DFT results

Ag4ICl8 (C2/m) by r²SCAN+rVV10 => Ag 4d electron count per atom (filled states) 9.8, centroid of the occupied Ag 4d PDOS (E_F = 0) -2.69 eV, I 5p electron count per atom (filled states) 4.0, Cl 3p electron count per atom (filled states) 5.5, centroid of the occupied Cl 3p PDOS (E_F = 0) -3.07 eV
Al2CuLa8 (C2/m, no. 12) by DFT (r2SCAN) => La 5d electron count per atom (filled states) 2.3, centroid of the occupied La 5d PDOS (E_F = 0) -1.27 eV, La 4f electron count per atom (filled states) 0.1, centroid of the occupied La 4f PDOS (E_F = 0) -0.88 eV, Cu 3d electron count per atom (filled states) 9.6, centroid of the occupied Cu 3d PDOS (E_F = 0) -3.27 eV
GaLiBr4 (P21/c, no. 14) by r²SCAN+rVV10 => Ga 4s electron count per atom (filled states) 1.0, centroid of the occupied Ga 4s PDOS (E_VBM = 0) -6.89 eV, Ga 4p electron count per atom (filled states) 1.6, Br 4p electron count per atom (filled states) 5.4, centroid of the occupied Br 4p PDOS (E_VBM = 0) -1.38 eV
HfCoRu2C (P4/mmm) by DFT (r2SCAN) => Hf 5d electron count per atom (filled states) 2.8, centroid of the occupied Hf 5d PDOS (E_F = 0) -3.29 eV, Co 3d electron count per atom (filled states) 7.7, centroid of the occupied Co 3d PDOS (E_F = 0) -2.35 eV, Ru 4d electron count per atom (filled states) 7.1, centroid of the occupied Ru 4d PDOS (E_F = 0) -3.15 eV
ZnPt12Y3 (P4/mmm, no. 123) by DFT (r2SCAN) => Y 4d electron count per atom (filled states) 2.2, centroid of the occupied Y 4d PDOS (E_F = 0) -3.35 eV, Pt 5d electron count per atom (filled states) 9.0, centroid of the occupied Pt 5d PDOS (E_F = 0) -3.09 eV, Zn 3d electron count per atom (filled states) 10, centroid of the occupied Zn 3d PDOS (E_F = 0) -7.01 eV
Pb3CoZr5 (P63/mcm, no. 193) by DFT (r2SCAN) => Zr 4d electron count per atom (filled states) 3.1, centroid of the occupied Zr 4d PDOS (E_F = 0) -1.70 eV, Co 3d electron count per atom (filled states) 7.7, centroid of the occupied Co 3d PDOS (E_F = 0) -2.44 eV, Pb 6s electron count per atom (filled states) 1.5, centroid of the occupied Pb 6s PDOS (E_F = 0) -9.19 eV
Ba5YTe6 (C2/m) by r²SCAN+rVV10 => Ba 5p electron count per atom (filled states) 6.0, centroid of the occupied Ba 5p PDOS (E_F = 0) -14.68 eV, Y 4d electron count per atom (filled states) 1.9, Te 5s electron count per atom (filled states) 1.8, centroid of the occupied Te 5s PDOS (E_F = 0) -11.72 eV, Te 5p electron count per atom (filled states) 5.3
SnNi2Hf2 (P4/mbm, no. 127) by DFT (r2SCAN) => Hf 5d electron count per atom (filled states) 3.2, centroid of the occupied Hf 5d PDOS (E_F = 0) -2.75 eV, Ni 3d electron count per atom (filled states) 8.8, centroid of the occupied Ni 3d PDOS (E_F = 0) -2.37 eV, Sn 5s electron count per atom (filled states) 1.3, centroid of the occupied Sn 5s PDOS (E_F = 0) -8.54 eV
UNa2Se3 (C2/m, no. 12) by r²SCAN+rVV10 => U 6d electron count per atom (filled states) 2.4, U 5f electron count per atom (filled states) 2.9, centroid of the occupied U 5f PDOS (E_F = 0) -1.05 eV, Se 4p electron count per atom (filled states) 4.7, centroid of the occupied Se 4p PDOS (E_F = 0) -2.74 eV
Nb14MoRh (P4/mmm) by DFT (r2SCAN) => Nb 4d electron count per atom (filled states) 4.2, centroid of the occupied Nb 4d PDOS (E_F = 0) -1.76 eV, Mo 4d electron count per atom (filled states) 5.2, centroid of the occupied Mo 4d PDOS (E_F = 0) -1.95 eV, Rh 4d electron count per atom (filled states) 8.1, centroid of the occupied Rh 4d PDOS (E_F = 0) -3.05 eV
In3Zn8Ba3 (Immm, no. 71) by DFT (r2SCAN) => Ba 5p electron count per atom (filled states) 6.0, centroid of the occupied Ba 5p PDOS (E_F = 0) -13.64 eV, Zn 3d electron count per atom (filled states) 10, centroid of the occupied Zn 3d PDOS (E_F = 0) -7.39 eV, In 5s electron count per atom (filled states) 1.5, centroid of the occupied In 5s PDOS (E_F = 0) -5.28 eV
Ba2Mg3Zn6 (Cmmm) by DFT (r2SCAN) => Ba 5p electron count per atom (filled states) 6.0, centroid of the occupied Ba 5p PDOS (E_F = 0) -13.81 eV, Zn 3d electron count per atom (filled states) 10, centroid of the occupied Zn 3d PDOS (E_F = 0) -7.37 eV
TlGeAsO4 (P21/m) by r²SCAN+rVV10 => Tl 6s electron count per atom (filled states) 1.9, centroid of the occupied Tl 6s PDOS (E_VBM = 0) -2.67 eV, Tl 6p electron count per atom (filled states) 0.6, centroid of the occupied Tl 6p PDOS (E_VBM = 0) -2.32 eV, Ge 4s electron count per atom (filled states) 0.6, centroid of the occupied Ge 4s PDOS (E_VBM = 0) -7.64 eV
C14H40N6O16 (P-1, no. 2) by r²SCAN+rVV10 => C 2p electron count per atom (filled states) 2.5, centroid of the occupied C 2p PDOS (E_VBM = 0) -5.53 eV, H 1s electron count per atom (filled states) 0.5, centroid of the occupied H 1s PDOS (E_VBM = 0) -6.25 eV, O 2p electron count per atom (filled states) 4.8, centroid of the occupied O 2p PDOS (E_VBM = 0) -3.13 eV
V4GeC2Sb (P-6m2, no. 187) by DFT (r2SCAN) => V 3d electron count per atom (filled states) 3.9, centroid of the occupied V 3d PDOS (E_F = 0) -2.64 eV, Ge 4s electron count per atom (filled states) 1.5, centroid of the occupied Ge 4s PDOS (E_F = 0) -8.99 eV, Ge 4p electron count per atom (filled states) 2.9, centroid of the occupied Ge 4p PDOS (E_F = 0) -3.49 eV
RuYSi2 (Pnma, no. 62) by DFT (r2SCAN) => Y 4d electron count per atom (filled states) 2.2, centroid of the occupied Y 4d PDOS (E_F = 0) -2.54 eV, Ru 4d electron count per atom (filled states) 7.5, centroid of the occupied Ru 4d PDOS (E_F = 0) -2.83 eV, Si 3p electron count per atom (filled states) 2.8, centroid of the occupied Si 3p PDOS (E_F = 0) -3.68 eV
NbRhSr4O8 (Cmmm, no. 65) by DFT (r2SCAN) => Rh 4d electron count per atom (filled states) 7.2, centroid of the occupied Rh 4d PDOS (E_VBM = 0) -2.54 eV, Nb 4d electron count per atom (filled states) 2.7, centroid of the occupied Nb 4d PDOS (E_VBM = 0) -5.20 eV, O 2p electron count per atom (filled states) 5.1, centroid of the occupied O 2p PDOS (E_VBM = 0) -3.41 eV
ZrHf3Sc4N8 (R-3m, no. 166) by DFT (r2SCAN) => Sc 3d electron count per atom (filled states) 1.5, centroid of the occupied Sc 3d PDOS (E_F = 0) -4.09 eV, Hf 5d electron count per atom (filled states) 2.2, centroid of the occupied Hf 5d PDOS (E_F = 0) -4.81 eV, Zr 4d electron count per atom (filled states) 2.3, centroid of the occupied Zr 4d PDOS (E_F = 0) -4.51 eV
TiHf2Sr3O9 (P-3m1, no. 164) by DFT (r2SCAN) => Hf 5d electron count per atom (filled states) 1.8, centroid of the occupied Hf 5d PDOS (E_VBM = 0) -3.16 eV, Ti 3d electron count per atom (filled states) 1.9, centroid of the occupied Ti 3d PDOS (E_VBM = 0) -3.16 eV, O 2p electron count per atom (filled states) 5.1, centroid of the occupied O 2p PDOS (E_VBM = 0) -2.05 eV
C8H10Cl2O4Pb2 (P21/c) by r²SCAN+rVV10 => Pb 6s electron count per atom (filled states) 2.0, centroid of the occupied Pb 6s PDOS (E_VBM = 0) -5.44 eV, Pb 6p electron count per atom (filled states) 0.9, centroid of the occupied Pb 6p PDOS (E_VBM = 0) -3.17 eV, H 1s electron count per atom (filled states) 0.7, centroid of the occupied H 1s PDOS (E_VBM = 0) -4.30 eV